* Au₃S₂Tl (R3̄m): r²SCAN+rVV10 calculated density 8.72 g/cm³, E_compound − E_competing phases 64 meV atom⁻¹, crystal binding energy relative to isolated atoms 3.48 eV/atom
* tungsten trioxide (C2/m): r²SCAN+U calculated density 6.99 g/cm³ [experimental value: WO3 (P21/c): density = 7.16 g/cm³ (specific gravity)]
* Co₃Cs₄F₁₂ (R3̄m): r²SCAN+U calculated density 4.32 g/cm³
* FeI₆K₂Li (P2₁/c): r²SCAN+rVV10 calculated density 4.29 g/cm³, E_compound − E_competing phases 49 meV atom⁻¹, crystal binding energy relative to isolated atoms 2.75 eV/atom
* Sr4FeO5 (P21/m): r²SCAN+U calculated density 4.92 g/cm³, E_compound − E_competing phases 43 meV atom⁻¹
* bromine monofluoride (Pnma): r²SCAN+rVV10 calculated density 3.77 g/cm³, E_compound − E_competing phases 166 meV atom⁻¹, crystal binding energy relative to isolated atoms 1.66 eV/atom
* KP5 (Imm2): r2SCAN meta-GGA calculated density 1.84 g/cm³, E_compound − E_competing phases 109 meV atom⁻¹, crystal binding energy relative to isolated atoms 3.17 eV/atom
* Ga₂Zn (P4/mmm): DFT (PBE) calculated density 6.23 g/cm³, E_compound − E_competing phases 35 meV atom⁻¹, crystal binding energy relative to isolated atoms 2.08 eV/atom, Fermi-level density of states 0.32 per eV per atom
* C₂Zr₃ (Fddd): r2SCAN meta-GGA calculated density 6.28 g/cm³, crystal binding energy relative to isolated atoms 7.35 eV/atom, Fermi-level density of states 0.29 per eV per atom
* osmium monoboride (P6̄m2), non-spin-polarized: r2SCAN meta-GGA calculated density 16.18 g/cm³, crystal binding energy relative to isolated atoms 7.42 eV/atom, Fermi-level density of states 0.24 per eV per atom
* BRe₃ (Cmcm): r2SCAN meta-GGA calculated density 19.20 g/cm³, E_compound − E_competing phases -25 meV atom⁻¹, crystal binding energy relative to isolated atoms 7.43 eV/atom, Fermi-level density of states 0.54 per eV per atom [experimental value: density = 19.36 g/cm³ (orthorhombic, theoretical density)]
* GaLuMn (P6̄2m): r2SCAN meta-GGA calculated density 8.61 g/cm³, E_compound − E_competing phases -38 meV atom⁻¹, crystal binding energy relative to isolated atoms 3.96 eV/atom, Fermi-level density of states 0.49 per eV per atom
* Bi₂GaMnO₆ (C2/c): r²SCAN+U+rVV10 calculated density 8.77 g/cm³, E_compound − E_competing phases 40 meV atom⁻¹
* Bi2ThO4Te (P4/mmm): r2SCAN meta-GGA calculated density 9.55 g/cm³, E_compound − E_competing phases 28 meV atom⁻¹, crystal binding energy relative to isolated atoms 5.16 eV/atom
* CaTe₄Y₂ (R3̄m): DFT (PBE) calculated density 4.84 g/cm³, E_compound − E_competing phases 46 meV atom⁻¹, crystal binding energy relative to isolated atoms 4.31 eV/atom
* Chevrel phase InMo₆S₈: r2SCAN meta-GGA calculated density 5.65 g/cm³, E_compound − E_competing phases 13 meV atom⁻¹, crystal binding energy relative to isolated atoms 4.76 eV/atom, Fermi-level density of states 0.48 per eV per atom
* AsH₆LiO₆ (P2₁): r²SCAN+rVV10 calculated density 3.09 g/cm³, crystal binding energy relative to isolated atoms 3.86 eV/atom
* O₅SrV₂ (Pmmn): r²SCAN+U calculated density 4.19 g/cm³, E_compound − E_competing phases -2 meV atom⁻¹
* CdCs₂Hg₂Te₄ (Ibam): r²SCAN+rVV10 calculated density 6.21 g/cm³, E_compound − E_competing phases -1 meV atom⁻¹, crystal binding energy relative to isolated atoms 2.29 eV/atom
* Cr₂GeO₅ (C2/c): r²SCAN+U calculated density 5.41 g/cm³, E_compound − E_competing phases 48 meV atom⁻¹
* ScTc (Pmma): r2SCAN meta-GGA calculated density 6.92 g/cm³, crystal binding energy relative to isolated atoms 5.17 eV/atom, Fermi-level density of states 1.21 per eV per atom
* FeSbOF6 (Cc): r²SCAN+U calculated density 3.72 g/cm³, E_compound − E_competing phases 25 meV atom⁻¹
* hexagonal perovskite rubidium cobalt trichloride: r²SCAN+U calculated density 3.24 g/cm³, E_compound − E_competing phases -4 meV atom⁻¹
* S₄W (C2): r²SCAN+D4 calculated density 4.95 g/cm³, E_compound − E_competing phases 40 meV atom⁻¹
* Ba2Ir (Fm-3m): DFT (PBE) calculated density 7.36 g/cm³, E_compound − E_competing phases -63 meV atom⁻¹, crystal binding energy relative to isolated atoms 3.83 eV/atom, Fermi-level density of states 0.84 per eV per atom
* NaNiF4 (Cmc21): r2SCAN meta-GGA calculated density 3.63 g/cm³, E_compound − E_competing phases 35 meV atom⁻¹, crystal binding energy relative to isolated atoms 3.87 eV/atom, Fermi-level density of states 0.15 per eV per atom
* ClF₂NO (Cm): r²SCAN+rVV10 calculated density 2.53 g/cm³, E_compound − E_competing phases 16 meV atom⁻¹, crystal binding energy relative to isolated atoms 2.68 eV/atom
* CaYGe3 (Cmcm): r2SCAN meta-GGA calculated density 5.11 g/cm³, crystal binding energy relative to isolated atoms 4.19 eV/atom, Fermi-level density of states 0.426 per eV per atom
* Co₂LiSn (Fm3̄m): r2SCAN meta-GGA calculated density 7.97 g/cm³, crystal binding energy relative to isolated atoms 3.43 eV/atom
* ordered MnCu₂In₀.₅Al₀.₅ (R3̄m): r2SCAN meta-GGA calculated density 7.61 g/cm³, E_compound − E_competing phases 31 meV atom⁻¹, crystal binding energy relative to isolated atoms 3.64 eV/atom, Fermi-level density of states 0.34 per eV per atom
* Cu₃FeO₄ (P2₁/m): r2SCAN meta-GGA calculated density 5.99 g/cm³, E_compound − E_competing phases 70 meV atom⁻¹, crystal binding energy relative to isolated atoms 4.40 eV/atom
* BrHgLuSe (Cmcm): r²SCAN+D4 calculated density 7.08 g/cm³